tetragonal Hf1 Ir2 Sc1 (P4_2/mmc, no. 131), +2.4% uniaxial strain along [100] by hybrid DFT (HSE06) (remark: doubtful) -> E(ε) − E(0) -13.35 meV atom⁻¹